First-principles data

[r2SCAN] YCuSeS in P3m1: V_zz(Y) = 2.50 ×10²¹ V/m², (V_xx − V_yy)/V_zz at the Y site = 0.00, V_zz(Cu) = -1.70 ×10²¹ V/m², (V_xx − V_yy)/V_zz at the Cu site = 0.00, modulus of the copper nuclear quadrupole coupling e²Qq/h = 9.05 MHz, maximum copper nuclear quadrupole resonance (NQR) frequency = 4.53 MHz
[r2SCAN] Sc2Ir5B4 in Fmmm: V_zz(Sc) = -1.84 ×10²¹ V/m², (V_xx − V_yy)/V_zz at the Sc site = 0.81, modulus of the scandium nuclear quadrupole coupling e²Qq/h = 9.81 MHz, maximum scandium nuclear quadrupole resonance (NQR) frequency = 1.95 MHz, V_zz(B) = 1.14 ×10²¹ V/m², (V_xx − V_yy)/V_zz at the B site = 0.86
[r2SCAN] tetragonal Ti2CrGa in P4/mmm, no. 123: spectral reflectance R(λ) at 450 nm = 58 %, spectral reflectance R(λ) at 550 nm = 53 %, spectral reflectance R(λ) at 633 nm = 51 %, spectral reflectance R(λ) at 650 nm = 51 %
[r2SCAN] D022 tantalum trialuminide in I4/mmm, no. 139: plasma frequency along the a axis = 1.9 eV, ω_p (E ∥ c) = 2.0 eV
[r²SCAN shifted to the HSE06 gap] Ca3Lu4O9 in R3: index of refraction at 589 nm for light polarized perpendicular to the c-axis = 1.91, real part of the refractive index for E ∥ c at 589 nm = 1.92
[r²SCAN+U+rVV10] orthorhombic FeGeF7 in Imma, no. 74: net magnetic moment μ = 0.00 μ_B/atom
[r²SCAN+rVV10] YNbO4(22-1) (C2/c) on a ZrSe2(0001) (P-3m1) substrate: work of separation = 0.57 J/m^2, minimum interfacial distance = 2.08 Å, dipole potential step across the interface = -0.45 eV
[r2SCAN] trigonal LaYGa2Al2 in P-3m1, no. 164: real permittivity ε′ at 633 nm = 5.7, absorptive part ε_2 of the complex permittivity for 633 nm light = 11
[HISS+SOC] monoclinic BaScTe3 in C2/m, no. 12, (001) surface, 8.1 Å film: surface electron affinity χ = 4.23 eV
[HSE06] rhombohedral CdGaAsS in R3m, no. 160: computed band gap = 1.39 eV
[r2SCAN] orthorhombic Y2RhIrSi2 in Pmc2_1, no. 26: absorptive part of the interband relative permittivity at 3 eV = 13, absorptive part of the interband relative permittivity at 5 eV = 7.6
[r2SCAN] orthorhombic Y2Mn3Ge4 in Cmce, no. 64: PDOS(E_F) of yttrium 4d orbitals per eV per atom of Y = 0.47, PDOS(E_F) of manganese 3d orbitals per eV per atom of Mn = 0.44, PDOS(E_F) of germanium 4s orbitals per eV per atom of Ge = 0.021, PDOS(E_F) of germanium 4p orbitals per eV per atom of Ge = 0.20